With r2SCAN meta-GGA, we obtain for ordered PbS$_{0.5}$Te$_{0.5}$ in #160 (+1% biaxial strain in the (0001) plane) an E$_{strain}$ of 1.314 meV/atom and an avg. in-plane stress (+ = tension) of 0.707 GPa.
With DFT (PBEsol), we obtain for Ag$_{5}$Ta in #123 a formation energy of 0.12 eV per atom.